## Y3CuGeS7 [P6_3, #173], mobile electrons
r²SCAN+SOC results
maximum PF/τ at 300 K with a Seebeck coefficient of at least 100 μV/K in magnitude: 16 ×10¹⁰ W/(m K² s)

## Si [Ia-3], holes
r²SCAN+SOC results
remark: The undoped crystal's own electrons and holes change the coefficient by 10 μV/K or more up to 10²⁰ per cm³ at 300 K, up to 10²⁰ at 600 K and up to 10²⁰ at 900 K, and the second set's often at heavier doping and lower temperature too. Those values, of which some even have their sign reversed, hang on the overlap, and on giving electrons and holes the same relaxation time. r2SCAN can close a real gap. HSE06 gives these bands no gap
peak τ-scaled power factor σS²/τ at 300 K: 5.6 ×10¹⁰ W/(m K² s)
peak τ-scaled power factor σS²/τ at 600 K: 18 ×10¹⁰ W/(m K² s)
peak τ-scaled power factor σS²/τ at 900 K: 36 ×10¹⁰ W/(m K² s)

## lithium strontium antimonide LiSrSb [Pnma, #62], hole carriers
HSE06+SOC results
peak τ-scaled power factor σS²/τ at 300 K: 3.1 ×10¹⁰ W/(m K² s)
peak τ-scaled power factor σS²/τ at 600 K: 10 ×10¹⁰ W/(m K² s)
peak τ-scaled power factor σS²/τ at 900 K: 18 ×10¹⁰ W/(m K² s)

## TaGa3 [I4/mmm], electrons
HSE06+SOC results
peak τ-scaled power factor σS²/τ at 300 K: 3.1 ×10¹⁰ W/(m K² s)
peak τ-scaled power factor σS²/τ at 600 K: 13 ×10¹⁰ W/(m K² s)
peak τ-scaled power factor σS²/τ at 900 K: 28 ×10¹⁰ W/(m K² s)

## strontium magnesium antimonide SrMg2Sb2 [P-3m1, #164], mobile electrons
r²SCAN+SOC results
peak τ-scaled power factor σS²/τ at 300 K: 16 ×10¹⁰ W/(m K² s)
peak τ-scaled power factor σS²/τ at 600 K: 43 ×10¹⁰ W/(m K² s)
peak τ-scaled power factor σS²/τ at 900 K: 71 ×10¹⁰ W/(m K² s)

## Cu(C4H4N2)(SCN) [P2_1, #4], hole carriers
HSE06+SOC results
peak τ-scaled power factor σS²/τ at 300 K: 9.2 ×10¹⁰ W/(m K² s)
peak τ-scaled power factor σS²/τ at 600 K: 22 ×10¹⁰ W/(m K² s)
peak τ-scaled power factor σS²/τ at 900 K: 32 ×10¹⁰ W/(m K² s)

## In2TeS2 [I4_1md, #109], mobile electrons
HSE06+SOC results
maximum PF/τ at 900 K with a Seebeck coefficient of at least 100 μV/K in magnitude: 9.7 ×10¹⁰ W/(m K² s)

## potassium copper zirconium sulfide KCuZrS3 [Cmcm, #63], mobile electrons
HSE06+SOC results
peak τ-scaled power factor σS²/τ at 300 K: 20 ×10¹⁰ W/(m K² s)
peak τ-scaled power factor σS²/τ at 600 K: 40 ×10¹⁰ W/(m K² s)
peak τ-scaled power factor σS²/τ at 900 K: 54 ×10¹⁰ W/(m K² s)

## calcium copper phosphide CaCu2P2 [I4/mmm, #139], mobile electrons
r²SCAN+SOC results
remark: The undoped crystal's own electrons and holes change the coefficient by 10 μV/K or more up to 10²¹ per cm³ at 300 K, up to 10²¹ at 600 K and up to 10²¹ at 900 K, and the second set's often at heavier doping and lower temperature too. Those values hang on the overlap, and on giving electrons and holes the same relaxation time. r2SCAN can close a real gap
peak τ-scaled power factor σS²/τ at 300 K: 5.1 ×10¹⁰ W/(m K² s)
peak τ-scaled power factor σS²/τ at 600 K: 18 ×10¹⁰ W/(m K² s)
peak τ-scaled power factor σS²/τ at 900 K: 29 ×10¹⁰ W/(m K² s)

## CaCdPb [P-62m], electrons
r²SCAN+SOC results
remark: The undoped crystal's own electrons and holes change the coefficient by 10 μV/K or more up to 10²¹ per cm³ at 300 K, up to 10²¹ at 600 K and up to 10²¹ at 900 K, and the second set's often at heavier doping and lower temperature too. Those values hang on the overlap, and on giving electrons and holes the same relaxation time. r2SCAN can close a real gap. HSE06 gives these bands no gap
peak τ-scaled power factor σS²/τ at 300 K: 7.9 ×10¹⁰ W/(m K² s)
peak τ-scaled power factor σS²/τ at 600 K: 23 ×10¹⁰ W/(m K² s)
peak τ-scaled power factor σS²/τ at 900 K: 34 ×10¹⁰ W/(m K² s)

## CdBeSe2 [Cm], holes
r²SCAN+SOC results
peak τ-scaled power factor σS²/τ at 300 K: 6.3 ×10¹⁰ W/(m K² s)
peak τ-scaled power factor σS²/τ at 600 K: 18 ×10¹⁰ W/(m K² s)
peak τ-scaled power factor σS²/τ at 900 K: 29 ×10¹⁰ W/(m K² s)

## wurtzite BAs [P6_3mc, #186], hole carriers
HSE06+SOC results
peak τ-scaled power factor σS²/τ at 300 K: 3.8 ×10¹⁰ W/(m K² s)
peak τ-scaled power factor σS²/τ at 600 K: 13 ×10¹⁰ W/(m K² s)
peak τ-scaled power factor σS²/τ at 900 K: 26 ×10¹⁰ W/(m K² s)

## La3YO6 [Ia-3], holes
r²SCAN+SOC results
peak τ-scaled power factor σS²/τ at 300 K: 3.7 ×10¹⁰ W/(m K² s)
peak τ-scaled power factor σS²/τ at 600 K: 6.1 ×10¹⁰ W/(m K² s)
peak τ-scaled power factor σS²/τ at 900 K: 7.6 ×10¹⁰ W/(m K² s)

## Cu2ZnSiSe3S [Cm], holes
r²SCAN+SOC results
remark: The undoped crystal's own electrons and holes change the coefficient by 10 μV/K or more up to 10¹⁸ per cm³ at 900 K, and the second set's often at heavier doping and lower temperature too. Those values hang on the gap, and on giving electrons and holes the same relaxation time. r2SCAN usually makes a gap too narrow. HSE06 gives these bands a gap of 1.75 eV
maximum PF/τ at 300 K with a Seebeck coefficient of at least 100 μV/K in magnitude: 12 ×10¹⁰ W/(m K² s)

## sodium uranium tungsten oxide Na2UW2O10 [P-1, #2], mobile electrons
HSE06+SOC results
remark: The electrons are so heavy that they may hop rather than move in bands, which the calculation assumes
peak τ-scaled power factor σS²/τ at 300 K: 6.9 ×10¹⁰ W/(m K² s)
peak τ-scaled power factor σS²/τ at 600 K: 5.1 ×10¹⁰ W/(m K² s)
peak τ-scaled power factor σS²/τ at 900 K: 4.1 ×10¹⁰ W/(m K² s)

## calcium magnesium fluoride CaMg2F6 [C2/m, #12], hole carriers
r²SCAN+SOC results
remark: The holes are so heavy that they may hop rather than move in bands, which the calculation assumes
peak τ-scaled power factor σS²/τ at 300 K: 13 ×10¹⁰ W/(m K² s)
peak τ-scaled power factor σS²/τ at 600 K: 13 ×10¹⁰ W/(m K² s)
peak τ-scaled power factor σS²/τ at 900 K: 13 ×10¹⁰ W/(m K² s)